compound	space group	system	experiment	theory	remark	result
MoGe2 (molybdenum digermanide)	P6_222, hexagonal	-	MoGe2 (β, MoSi2 type, I4/mmm): density = 8.91 g/cm³ (calculated from X-ray cell)	DFT-PBEsol	-	density 9.00 g/cm³; energy above competing phases 50 meV/atom; states at Fermi level 0.13 per eV per atom
Fe3CoPt4	Pmma, orthorhombic	-	-	DFT-r2SCAN	-	magnetisation 1.39 T; spin polarisation at Fermi level -54 %
Cu2Ga2TeS3	C2, monoclinic	T/K = 600	-	DFT-r2SCAN	-	frequency below which heat is carried in 100 nm grains (50%) 45 cm-1; frequency below which heat is carried in 100 nm grains (90%) 90 cm-1
CrVO4 (chromium vanadate)	C2/m, monoclinic	-	CrVO4 (CrVO4 type, Cmcm): ordered moment = 2.1 μB (for Cr, neutron diffraction)	DFT-HSE06	-	sizes of the largest moments within atomic spheres (Cr) 2.37 μB; sizes of the largest moments within atomic spheres (V) 0.14 μB
Fddd Ag2SO4 (001)/Fm-3m CaF2 (111) interface	-	-	-	r2SCAN+rVV10	-	work of separation 0.552 J/m²; shortest distance across 2.25 Å; interface dipole 0.612 eV
YB6 (yttrium hexaboride)	Pm-3m, cubic	(111) slab, terminated by 3 B over Y	-	DFT-r2SCAN	-	surface energy 1.42 J/m²
MnPt5Au2	I4/mmm	-	-	DFT-r2SCAN	-	bulk modulus 212 GPa
NbO2F (niobium dioxyfluoride)	Cc, monoclinic	-	-	DFT-r2SCAN	-	powder d 17.6 pm/V; largest d with pump and harmonic polarised alike 35.9 pm/V; Miller ratio 0.510 pm/V
Zr2FeRh	P4/mmm, tetragonal	-	-	DFT-r2SCAN	-	colour CIELAB (L*) 79; colour CIELAB (a*) 3; colour CIELAB (b*) 5; colour CIELAB (C*) 6
Mg2Au3Zn	P4/mmm, tetragonal	(001) slab, terminated by Zn over Au	-	DFT-r2SCAN	-	work function 3.77 eV
MgZn3(CO3)4	R-3, rhombohedral	-	-	DFT-r2SCAN	-	strongest infrared line 1411 cm-1; strongest infrared line's intensity 7448 km/mol; total infrared intensity 15375 km/mol; highest polar longitudinal frequency 1584 cm-1
Ta2FePtSn2	I-42d, tetragonal	B_Sn, in the growth limit that most favours this defect	-	r2SCAN with HSE06 band edges	further charges may be stable	formation energy with Fermi level at valence band top (charge 0) 4.51 eV; formation energy with Fermi level at valence band top (charge -1) 4.58 eV